First-principles data

LiCo3C [Pm-3m], double counting: fixed, bands: pbesol, kelvin: 600 / PBEsol+DMFT at 600 K with a fixed double counting, paramagnetic / DMFT bandgap E_g in the PM phase: 0.0 eV / m*/m_DFT from DMFT: 2.35 / DMFT Sommerfeld coefficient C_el/T per formula unit: 59.8 mJ/(mol K²) / largest PM-state long-lived site magnetic moment along one axis calculated with DMFT: 0.56 Bohr magnetons / largest DMFT instantaneous on-site magnetic moment (z component): 1.50 Bohr magnetons
Ru2TaTi [Fm-3m] / PBEsol+DMFT at 600 K with a fixed double counting, paramagnetic / DMFT bandgap E_g in the PM phase: 0.0 eV / m*/m_DFT from DMFT: 1.10 / DMFT Sommerfeld coefficient C_el/T per formula unit: 9.0 mJ/(mol K²) / DMFT instantaneous local magnetic moment: 1.571 Bohr magnetons / long-lived local magnetic moment (DMFT): 0.10 Bohr magnetons